| compound | symmetry | functional | remark | result |
|---|---|---|---|---|
| TaMoAsSb | Imm2 | PET-OMAD-S (machine-learned potential) | - | conventional cell volume 146.6 Å³; number of formula units Z 2 |
| Ca2Ag3Ga | R-3m, #166 | r2SCAN | - | unit cell volume (hexagonal axes) 385.3 Å³; number of formula units Z 3 |
| NiGa3O3 | C2/m | r2SCAN | - | cell volume (84 atoms) 943.3 Å³ |
| K2PaTaO6 | P4mm | r2SCAN | - | cell volume V 148.2 Å³; number of atoms in the cell 10 |
| MnFeCoSi | F-43m | MACE-MPA-0 (machine-learned potential) | - | unit cell volume (16 atoms) 174.7 Å³; volume per atom 10.92 Å³ |
| SrSeV2O8 | C2/m, #12 | r2SCAN | - | volume of the conventional unit cell 349.8 Å³; number of formula units Z 2; volume per atom 14.58 Å³ |
| purple plague (AuAl2) | Fm-3m | PET-MAD-S 1.6 (machine-learned potential) | - | cell volume V 219.1 Å³; number of atoms in the cell 12 |
| SrAs2O6 | P-31m | PET-OMat-S (machine-learned potential) | - | cell volume 116.9 Å³; number of atoms in the cell 9 |
| Li4Mg2CdNb2S9 | C2/m, #12 | r2SCAN | - | volume of the unit cell (36 atoms) 636.5 Å³ |
| Na2O | Pn-3m, #224 | LDA | - | volume of the conventional unit cell 118.6 Å³; number of atoms in the cell 6 |
| TiV2 | Fd-3m, #227 | PBEsol | - | volume of the conventional unit cell (Z = 8) 345.7 Å³; volume per atom 14.40 Å³ |
| NaCe2Se4 | I-42d | r2SCAN | - | cell volume V 699.2 Å³; number of formula units Z 4 |
| Sc4Ti3O12 | P-1, #2 | r2SCAN | - | unit cell volume (Z = 2) 407.7 Å³; volume per atom 10.73 Å³ |
| MnPtBr6 | R-3, #148 | PBEsol | - | unit cell volume (hexagonal axes) 601.1 Å³; number of atoms in the cell 24 |
| Cu2CSe3 | C2, #5 | r²SCAN+rVV10 | - | unit cell volume (72 atoms) 1367 Å³ |
| Pr3Th5As8 | R-3m, #166 | r2SCAN | - | cell volume V (hexagonal axes) 1321 Å³; number of formula units Z 3 |
| AgNiCu2 | Pmm2, #25 | r²SCAN+rVV10 | - | cell volume V (Z = 1) 50.09 Å³ |
| ordered FeS0.5Se0.5 | P4mm, #99 | r²SCAN+D3(BJ) | - | unit cell volume 67.45 Å³; number of atoms in the cell 4 |
| cubic perovskite ScRh3B | - | SevenNet-l3i5 (machine-learned potential) | - | unit cell volume (5 atoms) 70.53 Å³ |
| DyFeO3 orthoferrite | - | PBE | - | unit cell volume (Z = 4) 228.2 Å³ |
| MgIn2ZnF6 | Fm-3m | rSCAN | - | cell volume V 544.1 Å³; number of atoms in the cell 40 |
| Ca2AsH | P4/nmm, #129 | PET-OMat-S (machine-learned potential) | - | unit cell volume 161.8 Å³; number of atoms in the cell 8 |
| Gd3LuTa12O36 | Cm, #8 | r2SCAN | - | cell volume (Z = 2) 1296 Å³ |
| ZrCu4Sn | F-43m | PBE | - | volume of the unit cell 366.2 Å³; number of formula units Z 4 |
| Hg2Cd | I4/mmm, #139 | r2SCAN | - | cell volume V 143.1 Å³; number of formula units Z 2 |
| VMo2Pd8 | C2/m | r2SCAN | - | unit-cell volume 326.3 Å³; number of atoms in the cell 22; volume per atom 14.83 Å³ |
| AgCd4 | P-3m1, #164 | r²SCAN+rVV10 | - | unit cell volume 100.2 Å³; number of atoms in the cell 5; volume per atom 20.05 Å³ |
| rock-salt TiC | Fm-3m | PBEsol | - | conventional cell volume 79.12 Å³; number of formula units Z 4 |
| Ge4Sn2SeTe5 | Cm, #8 | MACE-MPA-0 (machine-learned potential) | doubtful | unit cell volume 703.7 Å³; number of formula units Z 2 |
| magnesite (MgCO3) | - | r2SCAN | - | unit cell volume (hexagonal axes) 276.9 Å³; number of formula units Z 6 |
| Sr2CoAuIn4 | Amm2 | PBEsol | - | unit cell volume 382.5 Å³; number of formula units Z 2 |
| Li4H4SeSO10 | P1 | PBE+D3(BJ) | - | unit-cell volume 211.7 Å³; number of atoms in the cell 20 |